According to r²SCAN+U, N2H8NaFeF6 in #225 has a formation energy of -1.57 eV per atom.
According to r²SCAN, Cu2GaSe2S in Cc has an electronic density of states at the Fermi level N(E_F) of 0.48 per eV per atom.
According to r²SCAN with spin–orbit coupling, Ga2CuNi9 in #123 has a Cu orbital moment for magnetization along the c axis of 0.008 Bohr magnetons and an orbital moment per Cu atom (M ∥ a) of 0.005 Bohr magnetons.
According to HSE06, C7H8ClNO in P21/c has a computed lowest direct bandgap of 3.47 eV and a computed E_g (with SOC) of 3.45 eV.
According to GGA-PBEsol, BeCd2MgSe4 in #6 has a polycrystalline transverse sound velocity of 1.964 km/s and a Θ_D (elastic) of 226.1 K.
At the the study of a defect (r²SCAN, against HSE06's band edges) level, the point defect Cu_{i} in Hf3Sc4O12 in #2 shows a defect formation enthalpy at mid-gap E_F under the growth conditions most favourable to the defect of 2.73 eV and a mid-gap formation enthalpy ΔH_f of the Cu interstitial (Δμ_Cu = 0 relative to the element) of 2.73 eV.
According to r²SCAN, a (001)-oriented Al4Co5Si surface in #123 has a surface energy per unit area of 2.56 J/m².
According to r²SCAN+U, CrSbO5 in #15 has a V_zz(Cr) of -6.26 ×10²¹ V/m², a chromium electric field gradient (EFG) asymmetry parameter of 0.89, a magnitude of the Cr quadrupole coupling constant of 22.7 MHz, a highest nuclear quadrupole resonance frequency of chromium of 12.8 MHz, a V_zz(Sb) of -13.4 ×10²¹ V/m² and an antimony electric field gradient (EFG) asymmetry parameter of 0.39.
At the HSE06 with spin–orbit coupling level, n-type carriers in Ag2IF·H2O in #4 shows a thermopower at 300 K for a doping level of 1e+18 cm⁻³ of -333 uV/K, a thermopower at 300 K for a doping level of 1e+19 cm⁻³ of -152 uV/K and a thermopower at 300 K for a doping level of 1e+20 cm⁻³ of -42 uV/K.
At the r²SCAN+U level, FeBi2F11 in #72 shows a V_zz(Bi) of 11.0 ×10²¹ V/m², a bismuth electric field gradient (EFG) asymmetry parameter of 0.20, a magnitude of the Bi quadrupole coupling constant of 112 MHz, a highest nuclear quadrupole resonance frequency of bismuth of 18.6 MHz, a V_zz(Fe) of 10.7 ×10²¹ V/m² and an iron electric field gradient (EFG) asymmetry parameter of 0.33.
According to r²SCAN with spin–orbit coupling, Ti4CoS8 in #12 has a Co orbital moment for magnetization along [1 0 0.13] of 0.076 Bohr magnetons and a Co orbital moment for magnetization along [0.46 0 1] of 0.066 Bohr magnetons.
Experimentally, BP (F-43m) has an electron mobility of 120 cm²/(V s) (zincblende, 300 K, drift mobility) and a hole mobility of 70 cm²/(V s) (sphalerite, low-temperature, 298 K). At the PBEsol on HSE06 bands with spin–orbit coupling level, zinc-blende boron phosphide shows an electron mobility (directional average, 300 K) of 1508 cm²/Vs and a p-type carrier mobility at 300 K (orientational average) of 1109 cm²/Vs.